First-principles data

## Ti2FeIr2PdAl2 (space group P-4m2, #115), (001) plane strained biaxially by +1%
HSE12s results
calculated electronic band gap: 0.0 eV